Calculated properties

hybrid DFT (HSE06) run on Hg3Tl2Te4 (C2/c) finished: valence band complexity factor Nv*K* from HSE06 = 1.1, HSE06 hole effective mass along the lightest direction = 0.21 m_e, HSE06 hole effective mass along the heaviest direction = 1.24 m_e, min[E_VB1(k) − E_VB2(k)] for the top two valence bands near the VBM (HSE06) = 0.40 eV, assured hole complexity factor calculated with the HSE06 hybrid functional = 1.1, assured DOS mass md* for holes from HSE06 = 0.44 m_e
hybrid DFT (HSE06) run on Hg3V2O6 (P-1) finished: valence band complexity factor Nv*K* from HSE06 = 2.6, HSE06 hole effective mass along the lightest direction = 0.23 m_e, HSE06 hole effective mass along the heaviest direction = 0.99 m_e, min[E_VB1(k) − E_VB2(k)] for the top two valence bands near the VBM (HSE06) = 2.10 eV, assured hole complexity factor calculated with the HSE06 hybrid functional = 2.6, assured DOS mass md* for holes from HSE06 = 0.85 m_e